Computed values

1. Zr$_{2}$S$_{2}$SeTe in P3m1: LDA unit cell volume 139.5 Å³, number of formula units Z 1, volume per atom 23.25 Å³
2. tin tetrafluoride in I4/mmm: PBE+D3(BJ) unit cell volume (Z = 2) 139.8 Å³, volume per atom 13.98 Å³